Task: estimate the DFT-r2SCAN result for monoclinic IrSiS (P2_1/c).
Answer: Frohlich mass (hole) 0.47 mₑ and electron Fröhlich mass 1.5 mₑ